mercurous azide (HgN3) (P21/c, #14) by PET-OMat-S+D3(BJ) (machine-learned potential) => conventional cell volume (Z = 4) 271.3 Å³
LiTaTe3O12 (P1) by DFT-r2SCAN => conventional cell volume 196.0 Å³, number of formula units Z 1, volume per atom 11.53 Å³
AgBaLaTeO6 (F-43m, #216) by DFT-r2SCAN => conventional cell volume 584.5 Å³, number of atoms in the cell 40, volume per atom 14.61 Å³
rubidium potassium copper phosphide (Rb2KCu3P2) (R-3m, #166) by MACE-MPA-0 (machine-learned potential) => conventional cell volume (hexagonal axes, 24 atoms) 630.2 Å³
KRbLaYTeS3 (Pm, #6) by DFT (LDA) => conventional cell volume 230.4 Å³, number of formula units Z 1
PZT 50/50 (Pb2ZrTiO6) (P4mm, #99) by MACE-MPA-0 (machine-learned potential) => conventional cell volume 146.8 Å³, number of atoms in the cell 10
YbOCl (P4/nmm) by DFT-r2SCAN => conventional cell volume (6 atoms) 104.0 Å³
Bi2Sb2S3Te3 (Pm, #6) by HSE06+D3 => conventional cell volume 300.9 Å³, number of formula units Z 1, volume per atom 30.09 Å³
K-Pt-Au compound K4PtAu2 (R-3m, #166) by DFT-HSE06 => conventional cell volume (hexagonal axes, 21 atoms) 770.5 Å³
zirconium tungsten oxide (ZrWO5) (Cc, #9) by r²SCAN+rVV10 => conventional cell volume 341.0 Å³, number of atoms in the cell 28
Sr2Mn2BiSbH2 (P4mm, #99) by DFT-HSE06 => conventional cell volume 181.0 Å³, number of atoms in the cell 8
Ga3AlAs3Sb (R3m, #160) by DFT-r2SCAN => conventional cell volume (hexagonal axes) 583.0 Å³, number of formula units Z 3
Sr-Zn-Sn compound Sr2Zn5Sn (Cmcm, #63) by DFT-r2SCAN => conventional cell volume 718.1 Å³, number of atoms in the cell 32
tin ruthenium tantalum oxide (Sn2RuTaO6) (Fm-3m, #225) by DFT-PBEsol => conventional cell volume (Z = 4) 498.9 Å³, volume per atom 12.47 Å³
platinum nickel silicide (PtNiSi2) (Pmc21, #26) by DFT-PBEsol => conventional cell volume (Z = 2) 106.6 Å³
Mg2Cd3S3Se2 (R3m, #160) by DFT-r2SCAN => conventional cell volume (hexagonal axes) 769.7 Å³, number of atoms in the cell 30, volume per atom 25.66 Å³
Pt-Zn compound Pt2Zn3 (P63/mmc, #194) by DFT-r2SCAN => conventional cell volume 169.9 Å³, number of formula units Z 2
wurtzite cadmium selenide (P63mc, #186) by DFT-PBEsol => conventional cell volume 112.1 Å³, number of atoms in the cell 4
Sc-Zr-Ni compound ScZr3Ni2 (Fmm2, #42) by DFT-PBEsol => conventional cell volume (24 atoms) 424.3 Å³, volume per atom 17.68 Å³
Ta3NbRe2 (P4/mmm) by DFT (LDA) => conventional cell volume 97.50 Å³, number of atoms in the cell 6
gallium aluminum iodide (GaAlI4) (Pnna, #52) by DFT-HSE06 => conventional cell volume 1145 Å³, number of formula units Z 4, volume per atom 47.70 Å³
wurtzite magnesium oxide by DFT-r2SCAN => conventional cell volume 47.14 Å³, number of atoms in the cell 4
Bi2Sb2Se3Te2S (Cm, #8) by PBE+D3(BJ) => conventional cell volume 569.8 Å³, number of formula units Z 2, volume per atom 28.49 Å³
palladium oxide (PdO) (P63mc, #186) by DFT-r2SCAN => conventional cell volume (4 atoms) 49.24 Å³, volume per atom 12.31 Å³